monoclinic RbAcSiO4 (P2_1/m); DFT-r2SCAN; electron occupation of the 4p subshell per rubidium atom: 5.9; DOS-weighted average of E − E_VBM over occupied Rb 4p states: -9.13 eV; electron occupation of the 6d subshell per actinium atom: 1.1; DOS-weighted average of E − E_VBM over occupied Ac 6d states: -2.23 eV; electron occupation of the 5f subshell per actinium atom: 0.4; DOS-weighted average of E − E_VBM over occupied Ac 5f states: -1.86 eV
chalcopyrite MgGeSb2; r2SCAN+rVV10; electron occupation of the 4s subshell per germanium atom: 1.4; DOS-weighted average of E − E_VBM over occupied Ge 4s states: -9.21 eV; electron occupation of the 4p subshell per germanium atom: 2.6; electron occupation of the 5s subshell per antimony atom: 1.7; DOS-weighted average of E − E_VBM over occupied Sb 5s states: -9.14 eV; electron occupation of the 5p subshell per antimony atom: 3.8